Simulation summary

orthorhombic TbMnB$_4$ (Pbam) by r²SCAN → average partial charge on terbium by Bader partitioning 1.64 e, average partial charge on manganese by Bader partitioning 0.72 e, average partial charge on boron by Bader partitioning -0.59 e
monoclinic Mg$_2$MnTiN$_4$ (P2/m) by r²SCAN → average partial charge on magnesium by Bader partitioning 1.72 e, average partial charge on manganese by Bader partitioning 1.66 e, average partial charge on titanium by Bader partitioning 2.09 e, average partial charge on nitrogen by Bader partitioning -1.80 e
monoclinic Sr$_2$BiSbO$_6$ (P2$_1$/c) by r²SCAN → average partial charge on strontium by Bader partitioning 1.63 e, average partial charge on bismuth by Bader partitioning 1.96 e, average partial charge on antimony by Bader partitioning 3.00 e, average partial charge on oxygen by Bader partitioning -1.37 e
monoclinic C$_6$H$_4$Au$_2$Cl$_6$N$_2$S$_2$ (C2/c) by r2SCAN+rVV10 → average partial charge on gold by Bader partitioning 0.89 e, average partial charge on carbon by Bader partitioning 0.21 e, average partial charge on nitrogen by Bader partitioning -1.23 e, average partial charge on hydrogen by Bader partitioning 0.20 e, average partial charge on sulfur by Bader partitioning 0.53 e, average partial charge on chlorine by Bader partitioning -0.41 e
monoclinic La$_2$Zn (C2/m) by r²SCAN → average partial charge on lanthanum by Bader partitioning 0.57 e, average partial charge on zinc by Bader partitioning -1.14 e
C20H14ClN (P-1) by r2SCAN+rVV10 → average partial charge on carbon by Bader partitioning 0.04 e, average partial charge on hydrogen by Bader partitioning 0.06 e, average partial charge on nitrogen by Bader partitioning -1.28 e, average partial charge on chlorine by Bader partitioning -0.28 e
tetragonal YCu$_4$In$_8$ (I4/mmm) by r²SCAN → average partial charge on yttrium by Bader partitioning 1.55 e, average partial charge on copper by Bader partitioning -0.24 e, average partial charge on indium by Bader partitioning -0.08 e
W2Ru3Ga (P4/mmm) by r²SCAN → average partial charge on tungsten by Bader partitioning 0.71 e, average partial charge on ruthenium by Bader partitioning -0.63 e, average partial charge on gallium by Bader partitioning 0.47 e
orthorhombic ErMoC$_2$ (Pnma) by r²SCAN → average partial charge on erbium by Bader partitioning 1.76 e, average partial charge on molybdenum by Bader partitioning 1.42 e, average partial charge on carbon by Bader partitioning -1.59 e
rhombohedral CrHfN$_2$ (R-3m) by r²SCAN → average partial charge on chromium by Bader partitioning 1.45 e, average partial charge on hafnium by Bader partitioning 2.17 e, average partial charge on nitrogen by Bader partitioning -1.81 e
monoclinic MnNi$_5$Rh$_4$ (C2/m) by r²SCAN → average partial charge on manganese by Bader partitioning 0.81 e, average partial charge on nickel by Bader partitioning 0.10 e, average partial charge on rhodium by Bader partitioning -0.33 e
KNaPuSe3 (P21/m) by r2SCAN+rVV10 → average partial charge on potassium by Bader partitioning 0.79 e, average partial charge on sodium by Bader partitioning 0.86 e, average partial charge on plutonium by Bader partitioning 1.82 e, average partial charge on selenium by Bader partitioning -1.16 e
rock-salt CeO by r2SCAN+U → average partial charge on cerium by Bader partitioning 1.47 e, average partial charge on oxygen by Bader partitioning -1.47 e
CaIrIn (Pnma) by r²SCAN → average partial charge on calcium by Bader partitioning 1.37 e, average partial charge on iridium by Bader partitioning -1.67 e, average partial charge on indium by Bader partitioning 0.30 e
rhombohedral RbNaHg$_2$Br$_6$ (R-3) by r2SCAN+rVV10 → average partial charge on rubidium by Bader partitioning 0.87 e, average partial charge on sodium by Bader partitioning 0.87 e, average partial charge on mercury by Bader partitioning 0.78 e, average partial charge on bromine by Bader partitioning -0.55 e
triclinic Cs$_2$MoAs$_2$O$_9$ (P-1) by r²SCAN → average partial charge on cesium by Bader partitioning 0.92 e, average partial charge on molybdenum by Bader partitioning 2.84 e, average partial charge on arsenic by Bader partitioning 2.80 e, average partial charge on oxygen by Bader partitioning -1.14 e
Yb$_2$V$_2$O$_7$ pyrochlore by r2SCAN+U → average partial charge on ytterbium by Bader partitioning 2.15 e, average partial charge on vanadium by Bader partitioning 2.26 e, average partial charge on oxygen by Bader partitioning -1.26 e
orthorhombic Sr$_3$Pt$_3$Zn (Cmcm) by r²SCAN → average partial charge on strontium by Bader partitioning 1.33 e, average partial charge on platinum by Bader partitioning -1.37 e, average partial charge on zinc by Bader partitioning 0.12 e
tetragonal CaLa$_2$MgO (P4/mmm) by r2SCAN+rVV10 → average partial charge on calcium by Bader partitioning 1.18 e, average partial charge on lanthanum by Bader partitioning 0.73 e, average partial charge on magnesium by Bader partitioning -1.13 e, average partial charge on oxygen by Bader partitioning -1.50 e
triclinic C$_{24}$H$_{34}$O$_{14}$ (P-1) by r2SCAN+rVV10 → average partial charge on carbon by Bader partitioning 0.42 e, average partial charge on hydrogen by Bader partitioning 0.22 e, average partial charge on oxygen by Bader partitioning -1.25 e
NdRh4B4 (P42/nmc) by r²SCAN → average partial charge on neodymium by Bader partitioning 1.70 e, average partial charge on rhodium by Bader partitioning -0.30 e, average partial charge on boron by Bader partitioning -0.13 e
orthorhombic YAuZn$_3$ (Cmcm) by r²SCAN → average partial charge on yttrium by Bader partitioning 1.79 e, average partial charge on gold by Bader partitioning -1.47 e, average partial charge on zinc by Bader partitioning -0.11 e
tetragonal Cs$_3$Sn$_2$I$_2$Br$_5$ (I4/mmm) by r2SCAN+rVV10 → average partial charge on cesium by Bader partitioning 0.86 e, average partial charge on tin by Bader partitioning 1.14 e, average partial charge on iodine by Bader partitioning -0.70 e, average partial charge on bromine by Bader partitioning -0.69 e
monoclinic SrLa$_3$Cr$_4$O$_{12}$ (Cm) by r2SCAN+U → average partial charge on strontium by Bader partitioning 1.61 e, average partial charge on lanthanum by Bader partitioning 2.15 e, average partial charge on chromium by Bader partitioning 1.92 e, average partial charge on oxygen by Bader partitioning -1.31 e